DFT results

According to r2SCAN shifted to the HSE06 gap + spin-orbit coupling, AgBiF4 (I41md) has a refractive index at long wavelengths of 1.69, an electronic permittivity of 2.86, a refractive index at 589 nm of 1.73, a birefringence at long wavelengths of 0.023, a birefringence at 589 nm of 0.023 and a Abbe number of 27.
At the r2SCAN shifted to the HSE06 gap + spin-orbit coupling level, BiScSe3 (P21/m) shows a refractive index at long wavelengths of 3.32, an electronic permittivity of 11.0, a refractive index at 589 nm of 3.86, a birefringence at long wavelengths of 0.267, a birefringence at 589 nm of 0.695 and an onset of direct absorption at 1 per μm of 1.39 eV.
According to r2SCAN shifted to the HSE06 gap, Rb2SrNp2O7 (I4/mmm) has a refractive index at long wavelengths of 1.93, an electronic permittivity of 3.74, a refractive index at 589 nm of 1.99, a birefringence at long wavelengths of 0.019, a birefringence at 589 nm of 0.013 and an onset of direct absorption at 1 per μm of 3.10 eV.
According to r2SCAN shifted to the HSE06 gap, InMo2O7F (P2/c) has a refractive index at long wavelengths of 2.09, an electronic permittivity of 4.37, a refractive index at 589 nm of 2.16, a birefringence at long wavelengths of 0.033, a birefringence at 589 nm of 0.045 and a Abbe number of 23.
At the r2SCAN+rVV10 shifted to the HSE06 gap level, C18H12N2O4Zn (P-1) shows a refractive index at long wavelengths of 1.73, an electronic permittivity of 3.00, a refractive index at 589 nm of 1.78, a birefringence at long wavelengths of 0.224, a birefringence at 589 nm of 0.249 and a Abbe number of 23.
According to r2SCAN shifted to the HSE06 gap, MgGa2GeO6 (C2/c) has a refractive index at long wavelengths of 1.77, an electronic permittivity of 3.12, a refractive index at 589 nm of 1.79, a birefringence at long wavelengths of 0.044, a birefringence at 589 nm of 0.045 and a Abbe number of 41.
According to r2SCAN+rVV10 shifted to the HSE06 gap, Cs2NaVS4 (P2_1/m) has a refractive index at long wavelengths of 2.15, an electronic permittivity of 4.60, a refractive index at 589 nm of 2.36, a birefringence at long wavelengths of 0.036, a birefringence at 589 nm of 0.050 and an onset of direct absorption at 1 per μm of 2.70 eV.
According to r2SCAN+U shifted to the HSE06 gap, Rb2USCl5 (I4mm) has a refractive index at long wavelengths of 1.82, an electronic permittivity of 3.30, a refractive index at 589 nm of 1.88, a birefringence at long wavelengths of 0.153, a birefringence at 589 nm of 0.200 and a Abbe number of 15.